- NiHfTeO6 in P-31c: r2SCAN+U distance to the next valence band of its spin 0.08 eV
- AgH2Cl4 in P-1: r2SCAN+rVV10 distance to the next valence band of its spin 0.03 eV
- Ce2SCl4 in C2/c: r2SCAN+U distance to the next valence band of its spin 0.00 eV, distance to the valence top of the other spin 1.00 eV
- La2NiRhO6 in P21/c: r2SCAN+U distance to the next valence band of its spin 0.00 eV
- Na3Li3MnI8 in R-3m: r2SCAN+U+rVV10 distance to the next valence band of its spin 0.12 eV
- Li2TlCoO4 in I-42m: r2SCAN+U distance to the next valence band of its spin 1.14 eV, distance to the valence top of the other spin 0.42 eV
- LiTl2Cr3F12 in C2: r2SCAN+U distance to the next valence band of its spin 0.00 eV
- SrZnCo(PO4)2 in P-1: r2SCAN+U distance to the next valence band of its spin 0.07 eV
- Cs4PaU3S12 in Im-3m: r2SCAN+rVV10 distance to the next valence band of its spin 0.00 eV
- FrKMnBr4 in P21/m: r2SCAN+U+rVV10 distance to the next valence band of its spin 0.16 eV
- Cs2Ca2NpS6 in C2/m: r2SCAN+rVV10 distance to the next valence band of its spin 0.06 eV
- O'3-NaMnO2: r2SCAN+U distance to the next valence band of its spin 0.72 eV
- LaGdCu2O2S2 in P4mm: r²SCAN distance to the next valence band of its spin 0.00 eV
- Rb2MnSnO4 in I-4: r2SCAN+U distance to the next valence band of its spin 0.50 eV
- NaMn2Mo2O10H3 in C2/m: r2SCAN+U distance to the next valence band of its spin 0.24 eV
- CHCuN7 in P212121: r2SCAN+rVV10 distance to the next valence band of its spin 0.00 eV
- Li2MnTiO4 in I-4m2: r2SCAN+U distance to the next valence band of its spin 0.68 eV
- MnSnO4 in Cmmm: r2SCAN+U distance to the next valence band of its spin 0.38 eV
- Bi2AmO4I in P4/mmm: r²SCAN distance to the next valence band of its spin 0.00 eV
- LiVO(PO4) in Pnma: r2SCAN+U distance to the next valence band of its spin 0.00 eV
- Sr2CoCmO6 in P-1: r2SCAN+U distance to the next valence band of its spin 0.33 eV
- Ca2VO3 in P-3m1: r2SCAN+U distance to the next valence band of its spin 0.00 eV
- Cs2CuI8 in P-1: r2SCAN+rVV10 distance to the next valence band of its spin 0.17 eV
- NH4FeMo2O8 in Pnma: r2SCAN+U distance to the next valence band of its spin 0.00 eV
- NiPt2F8 in C2/m: r2SCAN+U distance to the next valence band of its spin 0.01 eV
- BaNi3FeO8 in C2/m: r2SCAN+U distance to the next valence band of its spin 0.16 eV
- CrGeMoO6 in P42nm: r2SCAN+U distance to the next valence band of its spin 0.45 eV
- Na3Tl3MnBr8 in R-3m: r2SCAN+U+rVV10 distance to the next valence band of its spin 0.27 eV
- Sr3CoTa2O9 in P-3m1: r2SCAN+U distance to the next valence band of its spin 0.05 eV
- NaCa2PuTe4 in P2/m: r2SCAN+rVV10 distance to the next valence band of its spin 0.14 eV
- RbTiBr3 in P-1: r2SCAN+U+rVV10 distance to the next valence band of its spin 0.00 eV
- CsIn2PuCl6 in P1: r2SCAN+rVV10 distance to the next valence band of its spin 0.20 eV, distance to the valence top of the other spin 0.93 eV